| Formula | Space group | Case | Functional | Remark | Result |
|---|---|---|---|---|---|
| (110)-oriented Sc3Ru2Pt surface | P4/mmm, tetragonal | 9.1 Å film | HSEsol | - | calculated band gap 0.00 eV |
| Ta3Mo | P-1 | neutral Ta-on-Mo antisite, 32-atom cell | r²SCAN | - | near-Fermi-level density of states (DOS, window half-width ≈ 0.4 eV) 1.027 states/eV per atom |
| Ti2NbBi | P4/mmm, tetragonal | - | PET-OMat-S (machine-learned potential) | - | V/N 19.2 Å³ per atom |
| La3Tl5 | Cmcm, orthorhombic | - | r²SCAN | - | Re(ε) at 633 nm -2.9; imaginary part of the dielectric function at 633 nm 19 |
| ordered In0.5Ga0.5N | Pmc21, orthorhombic | n-type carriers | HSE06 + spin-orbit coupling | - | absolute Seebeck coefficient S(T = 900 K) at doping level N = 1e+18 cm⁻³ -388 μV/K; absolute Seebeck coefficient S(T = 900 K) at doping level N = 1e+19 cm⁻³ -201 μV/K; absolute Seebeck coefficient S(T = 900 K) at doping level N = 1e+20 cm⁻³ -70 μV/K |
| C20H26CoF8N4O10 | P-1, triclinic | - | r2SCAN+rVV10 | - | Pugh's ratio B/G 2.62; longitudinal speed of sound 3.91 km s⁻¹; vt 1.97 km s⁻¹; average elastic wave velocity vm 2.21 km s⁻¹; Debye temp. 310 K; amorphous limit of the lattice thermal conductivity 0.97 W/m-K |
| Bi2Cu2InO4Se2 | I4/mmm, tetragonal | - | r2SCAN+rVV10 | - | number of electrons in occupied 5s states per In atom 0.6; band center ε_5s − EF of occupied In states -6.35 eV; number of electrons in occupied 5p states per In atom 0.7; band center ε_5p − EF of occupied In states -4.79 eV; number of electrons in occupied 2p states per O atom 4.9; band center ε_2p − EF of occupied O states -3.90 eV |
| ZnPbTi4N2 | P-6m2, hexagonal | +1.6% biaxial strain in the (0001) plane | r2SCAN+SOC | - | near-Fermi-level density of states (DOS, window half-width ≈ 0.2 eV) 0.574 states/eV per atom; strain energy 5.433 meV/atom; mean in-plane stress σ∥ (positive = tensile) 4.060 GPa |
| La2IrPdAg | P4/nmm, tetragonal | - | r²SCAN | - | spectral reflectance R(λ) at 450 nm 49 %; spectral reflectance R(λ) at 550 nm 49 %; spectral reflectance R(λ) at 633 nm 52 %; spectral reflectance R(λ) at 650 nm 52 % |
| K2Li2PtO4 | C2/m | -0.5% uniaxial strain along [001] | DSH | - | calculated band gap 4.80 eV |
| Tb7RhI12 | R-3, rhombohedral | - | r2SCAN+rVV10 | - | Pugh's ratio B/G 1.44; longitudinal speed of sound 2.48 km s⁻¹; vt 1.49 km s⁻¹; average elastic wave velocity vm 1.64 km s⁻¹; Debye temp. 147 K; amorphous limit of the lattice thermal conductivity 0.27 W/m-K |
| MoTa4NbC6 | P3m1 | - | HSE12s | - | near-Fermi-level density of states (DOS, window half-width ≈ 0.4 eV) 0.308 states/eV per atom |
| Sr3Lu4O9 | R3 | at 300 K | r²SCAN | - | phonon thermal conductivity (κph) 4.0 W/m-K; isotopically pure κph 4.0 W/m-K; lattice thermal conductivity including grain-boundary scattering (100 nm grains) 2.5 W/m-K; thermal diffusivity of the lattice 1.8 mm²/s; heat capacity at constant volume (Cv) 2.28 MJ/(m³ K); heat-capacity-weighted anharmonic linewidth-to-frequency ratio in percent 3.2 |
| Rb3Li2GaF9 | P-3m1 | - | r²SCAN | - | hyperbolic bandwidth 0.33 eV; average interband contribution to Im(ε) in the 800–2500 nm range 1.1 |
| Ca4BiPO | I4/mmm, tetragonal | randomly mixed alloy | r2SCAN+rVV10 | - | formation energy from the elements -1.82 eV per atom |
| La6SbTe3S2 | C2/m, monoclinic | - | r2SCAN+rVV10 | - | La 5d partial density of states at the Fermi level per eV per La atom 0.71; La 4f partial density of states at the Fermi level per eV per La atom 0.14; Sb 5s partial density of states at the Fermi level per eV per Sb atom 0.004; Sb 5p partial density of states at the Fermi level per eV per Sb atom 0.089; Te 5s partial density of states at the Fermi level per eV per Te atom 0.002; Te 5p partial density of states at the Fermi level per eV per Te atom 0.069 |
| R-3m B6As(0001) on Pn-3m Cu2O(111) | - | - | r2SCAN+rVV10 with HSE06 band edges | - | valence band discontinuity ΔEv (positive if higher in B6As) -0.22 eV; conduction band discontinuity ΔEc (positive if higher in B6As) 1.22 eV |
| junction between Zn0.8125Mg0.1875Te and ZnTe, pseudomorphic on ZnTe(110) | - | - | HSE06 + spin-orbit coupling | - | conduction band discontinuity ΔEc (positive if higher in ZnTe) -0.008 eV; valence band discontinuity ΔEv (positive if higher in Zn0.8125Mg0.1875Te) -0.090 eV; calculated energy gap of Zn0.8125Mg0.1875Te 2.087 eV; calculated energy gap of ZnTe 1.989 eV |
| Sc2CuZn | Fm-3m, cubic | - | r²SCAN | metallic, and in good metals electrons carry most of the heat | Pugh's ratio B/G 1.90; longitudinal speed of sound 5.44 km s⁻¹; vt 3.02 km s⁻¹; average elastic wave velocity vm 3.37 km s⁻¹; Debye temp. 384 K; amorphous limit of the lattice thermal conductivity 0.94 W/m-K |
| Ba2LiO2F | R-3m | - | r²SCAN | - | mh* (harmonic average over directions) 2.294 m₀ |
| Zr4PtAg | P4/mmm, tetragonal | - | r²SCAN | - | shear modulus μ 50.5 GPa; elastic modulus (E) 134 GPa; Poisson's coefficient ν 0.32; calculated density 8.93 g/cm³; incompressibility K 124 GPa; AU 0.80 |
| CoFe2Se4 | C2/m | - | PBEsol+DMFT | - | largest lasting magnetic moment of any d shell in the paramagnetic regime 0.840 μB; largest unscreened (instantaneous) d-shell local moment 1.890 μB; effective mass enhancement 1.873 |
| film of GdGaO3(100) (Pnma) on ScTaO4(110) (P2/c) | - | - | r2SCAN+rVV10 with HSE06 band edges | 4f levels left out | valence band discontinuity ΔEv (positive if higher in GdGaO3) -0.214 eV; conduction band discontinuity ΔEc (positive if higher in GdGaO3) -0.183 eV |
| TaFe7 | Fm-3m, cubic | on the lattice of TaPd7 | OFR2 | - | net spin moment 2.09 μB per atom |
| GaAs (gallium arsenide) | F-43m, cubic | antimony diffusing interstitially, zinc-blende, q = +1 | HSE | - | migration barrier for 3D percolation 0.92 eV |
| RuCu | P4/nmm, tetragonal | - | GGA-PBEsol | - | ab-plane ρ × λ 4.968 10⁻¹⁶ Ω m²; ρ0 × λ (∥ c) 10.81 10⁻¹⁶ Ω m² |
| Hf4MnBi2 | I4/mcm, tetragonal | - | r²SCAN | - | number of electrons in occupied 5d states per Hf atom 3.1; band center ε_5d − EF of occupied Hf states -2.08 eV; number of electrons in occupied 3d states per Mn atom 5.8; band center ε_3d − EF of occupied Mn states -2.35 eV; number of electrons in occupied 6s states per Bi atom 1.7; band center ε_6s − EF of occupied Bi states -11.36 eV |
| BaGeSiS4 | P21/m, monoclinic | F_S, site 4f at 0.29 0.5 0.59 | r2SCAN+rVV10 with HSE06 band edges | - | (1-/1+) CTL above the VBM 2.04 eV; (1-/1+) CTL below the CBM 1.35 eV |
| cubic Cs2NaSbCl6 | - | - | r2SCAN+rVV10 | - | formation energy from the elements -1.87 eV per atom |
| ErIr3B2 | P6/mmm, hexagonal | - | r²SCAN | - | formation energy from the elements -0.77 eV per atom |
| (20-1)-oriented Sr2Cu2ZrSe5 surface | C2/m, monoclinic | top layer a half-occupied layer of ZrSe2, then Cu, from the bulk band edges | HSE | - | E_vac − E_CBM 5.13 eV |
| Ba2LuCu3O6 | P4/mmm | - | r²SCAN | - | energy above the hull (EAH) 1 meV/atom; E_coh 5.21 eV per atom; calculated density 7.02 g/cm³ |